Simulation summary

Rh₅Fe₂Mo [I4/mmm]
functional: r2SCAN
ε2^inter(3 eV): 24
ε2^inter(5 eV): 6.3